Task: estimate the DFT-r2SCAN result for Ge2C (space group #138).
Answer: unit cell volume (12 atoms) 190.2 Å³

Q: What does optPBE-vdW give for Mg2Zn6SeS3Te4 (space group Fmm2)?
A: The unit cell volume (64 atoms) is 1678 Å³.

Q: What does SG4 give for Zr6AuSn (space group Pm-3)?
A: The unit cell volume is 166.8 Å³ and the number of formula units Z is 1.

Q: What does r²SCAN+U give for Y2CuFeO6 (space group #14)?
A: The unit cell volume (Z = 2) is 220.0 Å³.

Task: estimate the MACE-MPA-0 (machine-learned potential) result for Ir (iridium).
Answer: cell volume 57.37 Å³, number of atoms in the cell 4 and volume per atom 14.34 Å³

Task: estimate the mBEEF result for RuPt2AuAl2 (space group P-4m2).
Answer: unit cell volume (6 atoms) 102.7 Å³

Task: estimate the DFT-PBEsol result for Pt3Cd (space group #166).
Answer: unit-cell volume (hexagonal axes) 188.8 Å³ and number of atoms in the cell 12

Task: estimate the DFT-r2SCAN result for ScSbS (space group P21/m).
Answer: cell volume 148.8 Å³ and number of formula units Z 2

Q: What does PBE+D3 give for ScAlO3 perovskite (space group Pnma)?
A: The unit-cell volume (Z = 4) is 186.6 Å³.

Q: What does SevenNet-l3i5 (machine-learned potential) give for Pd2InGa2 (space group #8)?
A: The unit cell volume is 182.2 Å³, the number of formula units Z is 2 and the volume per atom is 18.22 Å³.

Task: estimate the DFT-r2SCAN result for TeO3 (tellurium(VI) oxide) (space group #33).
Answer: cell volume 385.6 Å³ and number of atoms in the cell 32

Task: estimate the DFT-PBE result for CaLu2MgO5 (space group #63).
Answer: unit cell volume 464.0 Å³ and number of atoms in the cell 36

Q: What does PBE+D3(BJ) give for WSSe (space group #8)?
A: The unit cell volume is 447.8 Å³, the number of formula units Z is 8 and the volume per atom is 18.66 Å³.

Q: What does DFT-r2SCAN give for Be4ZrN4 (space group #13)?
A: The cell volume (18 atoms) is 155.0 Å³.

Task: estimate the DFT-r2SCAN result for K2SnHfTe2Se2 (space group P2/m).
Answer: unit cell volume 253.0 Å³ and number of formula units Z 1

Q: What does DFT-PBEsol give for Sc2Rh4Zn2B (space group I4/mmm)?
A: The cell volume (Z = 2) is 250.5 Å³.